Simulation summary

According to Meep, on r2SCAN, W12Si23Bi4As (space group P4/nmm) (gap: HSE06, wavelength: 365, period: 100, width: 30, height: 100) has a wire-grid extinction ratio at 365 nm of 31.2 dB and a wire-grid transmittance at 365 nm of 72 %.
According to Meep, on r2SCAN, Ta2GaC MAX phase (space group #194) has a wire-grid extinction ratio at 365 nm of 37.3 dB and a wire-grid transmittance at 365 nm of 64 %.
According to Meep, on r2SCAN, Fe5Al4Si (space group #123) has a wire-grid extinction ratio at 365 nm of 27.3 dB and a wire-grid transmittance at 365 nm of 65 %.
According to Meep, on r2SCAN with the gap of HSE06, Ca3Al2Sb4 (space group #58) has a wire-grid extinction ratio at 365 nm of 61.0 dB and a wire-grid transmittance at 365 nm of 58 %.